* K3TaNb2(BO3)6 in P-1, No. 2: HSE06, on the structure from r²SCAN, of the electrons alone, at long wavelengths birefringence in HSE06 0.266, refractive index in HSE06 1.775